Simulation summary

Task: estimate the r2SCAN with independent particles and HSEsol's gap, at 589 nm result for Al3 As3 S1 Zn1 (Pmn2_1) (gap: own, wavelength: 589, thickness: 500).
Answer: index of refraction at λ = 589 nm (if hν is below the direct bandgap) 3.00 and refractive-index anisotropy Δn at 589 nm (when below the direct energy gap) 0.035

Q: What does r2SCAN give for Sc3MgC (P63/mmc)?
A: The magnetic moment on the scandium atom is 0.12 μB, the magnetic moment on the magnesium atom is 0.11 μB and the magnetic moment on the carbon atom is -0.05 μB.

Q: What does r2SCAN give for Cu1 Hf2 S4 (Fd-3m)?
A: The plasma energy ħω_p is 3.41 eV, the root-mean-square Fermi velocity is 5.02 ×10⁵ m/s and the bulk resistivity × electron mean free path is 21.7 ×10⁻¹⁶ Ω m².

Q: What does HSE06 give for the Si_Al-Ge_Al associate in α-Al2O3?
A: The metastable E(1-/2-) - E_VBM is 6.13 eV and the metastable E_CBM - E(1-/2-) is 1.98 eV.

Task: estimate the r2SCAN result for the (102) surface of BaLa2CoS5 (I4/mcm) (ending in La over S, from the bulk band edges).
Answer: surface electron affinity 3.6 eV

Q: What does r2SCAN+rVV10 give for cubic GeTe(100) with an AlN(10-10) overlayer?
A: The work of separation is 1.21 J/m^2, the minimum distance across the interface d_min is 2.00 angstrom and the interfacial dipole is -0.635 eV.

Task: estimate the r2SCAN+rVV10 result for CoAl(110) with a hexagonal La(0001) overlayer.
Answer: work of separation 2.82 J/m^2, minimum distance across the interface d_min 2.63 angstrom and contact potential difference Φ(La) − Φ(CoAl) -1.57 eV

Q: What does r2SCAN+U give for Zn2Mn3O8 (P63mc)?
A: The μ0M is 0.79 T.

Task: estimate the GLLB-SC result for Br2 Pb3 Te2 (C2/m) ((001)-plane biaxial strain: +0.75%).
Answer: theoretical energy gap 2.1 eV

Task: estimate the r2SCAN+rVV10 result for As2 Sr2 Zn1 (Cmc2_1).
Answer: convex hull distance ΔE_hull 5 meV atom⁻¹, cohesive energy Ec 3.49 eV atom⁻¹ and ρ 4.84 g/cm³

Q: What does r2SCAN+rVV10 give for RbNaLa2Br8 (P2/m)?
A: The 4p orbital population per Rb atom (occupied states) is 6.0, the occupied Rb 4p band centre relative to the VBM is -8.67 eV, the 5d orbital population per La atom (occupied states) is 1.6, the 4f orbital population per La atom (occupied states) is 0.2, the occupied La 4f band centre relative to the VBM is -0.74 eV and the 4p orbital population per Br atom (occupied states) is 5.5.

Q: What does r2SCAN give for Ba2 La1 Nb1 O6 (Pn-3) (remark: has imaginary modes; without LO-TO splitting)?
A: The highest phonon wavenumber at q = 0 (without LO–TO splitting) is 776 cm^-1.